| crystal | space group | case | method | remark | result |
|---|---|---|---|---|---|
| monoclinic ordered Cd0.5Zn0.5Se0.75Te0.25 | #6 | applied [001]–[010] shear of +2.25% | Stillinger-Weber (force field) | without LO-TO splitting | top optical phonon 307 cm⁻¹ |
| tetragonal LaY2GaC | #123 | - | r2SCAN | - | wavelength (dip in reflectance) 400 nm; reflectance (dip in reflectance) 42 % |